Formula & Functional & Remark & Total magnetic moment [μB per formula unit] \\
\hline
9R-BaRuO$_{3}$ & rev-vdW-DF2 & in its own antiferromagnetic order & 0.00 \\